- GeAs4Se8 in F-43m: r2SCAN with spin–orbit coupling (remark: The undoped crystal's own electrons and holes change the coefficient by 10 μV/K or more up to 10¹⁸ per cm³ at 600 K and up to 10¹⁹ at 900 K, and the second set's often at heavier doping and lower temperature too. Those values, of which some even have their sign reversed, hang on the gap, and on giving electrons and holes the same relaxation time. r2SCAN usually makes a gap too narrow. HSE06 gives these bands a gap of 0.85 eV) thermoelectric power of the undoped crystal at 300 K -454 uV/K, thermoelectric power of the undoped crystal at 600 K -233 uV/K, thermoelectric power of the undoped crystal at 900 K -166 uV/K
- Ti2MoGa in Fm-3m: DFT (r2SCAN) modulus of rigidity 59 GPa, Young's modulus (Y) 157 GPa
- Hg3Zn5S5Se3 in P3m1, +2.4% biaxial strain in the (0001) plane, other dimensions held: Stillinger-Weber (force field) (remark: without LO-TO splitting) ω_max(Γ) 425 1/cm
- cobalt titanium trioxide in R-3: hybrid DFT (HSE06) calculated E_gap 3.7 eV [observed: band gap = 2.28 eV]
- TlNpSn2I8 in P2/m: r2SCAN+U site-resolved magnetic moment (Np) 3.87 μ_B
- TlCeNbO5 in C2/c: hybrid DFT (HSE06) calculated smallest direct gap 3.50 eV, calculated energy gap including spin-orbit interaction 3.34 eV, calculated lowest direct bandgap including spin-orbit interaction 3.38 eV
- Mn5CuBi3 in P6_3/mcm: DFT (PBE) cell volume per atom 18 A^3/atom
- La2BiO2 in Fmmm: DFT (r2SCAN) electronic DOS in a window of about ±0.4 eV centered on the Fermi energy 0.153 states/eV per atom
- LiLa2Mg16 in R3m: DFT (r2SCAN) total magnetic moment per atom 0.0 μ_B/atom
- MnFeZn in I4mm: DFT (r2SCAN) site-resolved magnetic moment (Mn) 3.63 μ_B, site-resolved magnetic moment (Fe) 2.86 μ_B, site-resolved magnetic moment (Zn) -0.09 μ_B
- Cr6NiIr5 in Immm: DFT (r2SCAN) calculated E_gap 0.0 eV
- K2PbCr2O8 in R-3m, n-type carriers: HSE06 with spin–orbit coupling S at carrier concentration 1e+18 cm⁻³ and T = 300 K -608 uV/K, S at carrier concentration 1e+19 cm⁻³ and T = 300 K -410 uV/K, S at carrier concentration 1e+20 cm⁻³ and T = 300 K -212 uV/K, S at carrier concentration 1e+21 cm⁻³ and T = 300 K -44 uV/K
- BaGa2SiSe6 in P1, 600 K: r2SCAN+rVV10 cubic anharmonic force as a percentage of the harmonic force at classical thermal displacements 24, 4ph percentage of the scattering rate of heat-carrying modes 20, coherences' conductivity κC as a percentage of total lattice thermal conductivity 29
- Sr3Al3N5 in P-1, n-type carriers: HSE06 with spin–orbit coupling S at carrier concentration 1e+18 cm⁻³ and T = 300 K -352 uV/K, S at carrier concentration 1e+19 cm⁻³ and T = 300 K -167 uV/K, S at carrier concentration 1e+20 cm⁻³ and T = 300 K -49 uV/K
- Y3Ru2Zn in P4/mmm: DFT (r2SCAN) ρ(300 K) 17 μΩ-cm
- MgCd2ZnTe4 in I-4, 300 K: r2SCAN+rVV10 frequency at 50% cumulative lattice thermal conductivity for 100 nm grains 33 1/cm, frequency at 90% cumulative lattice thermal conductivity for 100 nm grains 87 1/cm
- BaSn2O3 in C2/c, n-type carriers: HSE06 with spin–orbit coupling maximum PF/τ at 300 K 15 ×10¹⁰ W/(m K² s), maximum PF/τ at 600 K 28 ×10¹⁰ W/(m K² s), maximum PF/τ at 900 K 39 ×10¹⁰ W/(m K² s)
- SrCoRuO5 in C2/c: HSE06 (on a learned potential's structures, which DFT didn't relax again where its forces were small, with any size correction from that potential's own relaxations, and in HSE06's lattice) activation energy for oxygen migration in all three dimensions by the vacancy mechanism, calculated with HSE06 1.45 eV
- Sr2Rh3Sn5 in Ibam: DFT (r2SCAN) mean Bader effective charge QB of Sr 1.37 e, mean Bader effective charge QB of Rh -0.95 e, mean Bader effective charge QB of Sn 0.02 e
- Ti in P63/mmc, Cr migration by the vacancy mechanism, hcp, on Ti's site, paired with a vacancy of Ti: DFT (r2SCAN) Em in the (0 0 1) plane 0.67 eV, highest transition state energy for dopant hopping 0.67 eV, Em (3D, upper bound) 0.69 eV, activation energy of the diffusion coefficient 2.89 eV, formation energy ΔEf per vacancy 2.34 eV, Eb (solute–vacancy, positive = attractive) 0.12 eV [observed: Ti (β, Im-3m): activation energy of diffusion = 1.5871 eV (for Cr, below about 1200 C, radioactive tracer)]
- (3 1 0) FeCo4 surface in I4/m: DFT (r2SCAN) non-dissociative H2O adsorption energy with the r2SCAN functional -0.54 eV
- Pt5Ga in C2/m: DFT (r2SCAN) bulk modulus K 247 GPa
- Ce4O3N in Pm-3m: DFT (r2SCAN) ΔEf -2.8 eV per atom
- CaCrO3 in P-1: r2SCAN+U effective mass of holes at 18° to the b-axis 2.1 m₀, mh at 18° to [001] 5.5 m₀, hole effective mass at 10 degrees from the direction perpendicular to the bc plane 12 m₀
- TaWC in P3m1: DFT (r2SCAN) Re(ε) at 633 nm 2.1, absorptive part ε2 of the complex permittivity for 633 nm light 21
- Ba14Cu2In4N7 in P2/m: r2SCAN+rVV10 resistivity × MFP, worst axis 953 ×10⁻¹⁶ Ω m²
- vacancy-ordered double perovskite Rb2HfCl6 in Fm-3m: r2SCAN+rVV10 ΔEf -2.4 eV per atom
- HoAsS in Pnma: DFT (r2SCAN) mean Bader effective charge QB of Ho 1.87 e, mean Bader effective charge QB of As -0.55 e, mean Bader effective charge QB of S -1.33 e
- BaZn2SnSi in I4mm: DFT (r2SCAN) cell volume per atom 23 A^3/atom
- (1 0 1) ThCr2Si2-type BaCo2As2 surface, As-terminated, with Co beneath: DFT (r2SCAN) E_surf 0.9 J m-2
- Li2USnCl8 in P-1: r2SCAN+U m*_DOS (electrons) 11 m₀, conduction band effective density of states Nc at 300 K 8.9e+20 cm^-3, separation between the lowest conduction band and the next one of the same spin 0.37 eV, energy offset to the CBM of the other spin channel 1.01 eV, effective mass (holes) 2.1 m₀, hole density-of-states effective mass 3.5 m₀
- Ru2RhPt6 in C2/m: DFT (r2SCAN) Ru-site Vzz 1.23 ×10²¹ V/m², abs(CQ) for Ru 13.6 MHz, highest ν_NQR(Ru) 3.90 MHz